DFT results

| compound | space group | method | states at the Fermi level [per eV per atom] |
|---|---|---|---|
| CaZn₄ | I4/mmm | r2SCAN | 0.46 |
| Ag₃ZnIn | P1̄ | r2SCAN | 0.23 |
| Ba₆Si₂Sb | Immm | r2SCAN | 0.33 |
| SrGa | P1̄ | r2SCAN | 0.55 |
| Heusler Pd2HfSn | Fm-3m | r2SCAN | 0.38 |